Calculated properties

[r²SCAN] CoZn [Pmma, no. 51]: formation enthalpy = 0.03 eV atom⁻¹
[optB88-vdW] ordered Sn0.5Ge0.4Si0.1 [Cm, no. 8]: formation enthalpy = 0.04 eV atom⁻¹